Computed values

Task: estimate the r2SCAN+rVV10 result for ZrRuIrIn [F-43m].
Answer: volumetric mass density 12.39 g/cm³, cohesive energy per atom 6.40 eV atom⁻¹ and total DOS at the Fermi energy 0.071 per eV per atom

Task: estimate the r2SCAN+rVV10 result for melt-quenched amorphous Se49Te45Ge6 (remark: a learned potential made the glass).
Answer: specific mass 5.04 g/cm³